{"compound": "RbYTe₄", "space_group": "P4/nbm, #125", "method": "r²SCAN", "Eg (r2SCAN, no SOC) [eV]": 0.36}
{"compound": "KSrLaBr₆", "space_group": "P3̄1c, #163", "method": "r²SCAN", "Eg (r2SCAN, no SOC) [eV]": 4.43}
{"compound": "BaAgAuSnSe4", "space_group": "C2", "method": "r²SCAN", "Eg (r2SCAN, no SOC) [eV]": 0.54}
{"compound": "K₂TlAl₃F₁₂", "space_group": "R3̄m, #166", "method": "r²SCAN", "Eg (r2SCAN, no SOC) [eV]": 6.02}
{"compound": "rubidium hexafluorostannate(IV)", "space_group": "P3̄m1, #164", "method": "r²SCAN", "Eg (r2SCAN, no SOC) [eV]": 6.50}
{"compound": "Cs₂IF", "space_group": "P4/nmm, #129", "method": "r²SCAN", "Eg (r2SCAN, no SOC) [eV]": 4.73}
{"compound": "CuSnSbSe3", "space_group": "P21/m", "method": "r²SCAN", "Eg (r2SCAN, no SOC) [eV]": 0.45}
{"compound": "WMoSe₃S", "space_group": "P6̄m2, #187", "method": "r²SCAN", "Eg (r2SCAN, no SOC) [eV]": 0.68}
{"compound": "Li2InGaTe4", "space_group": "I-4", "method": "r²SCAN", "Eg (r2SCAN, no SOC) [eV]": 2.11}
{"compound": "MgInBr₃", "space_group": "Pnma, #62", "method": "r²SCAN", "Eg (r2SCAN, no SOC) [eV]": 2.10}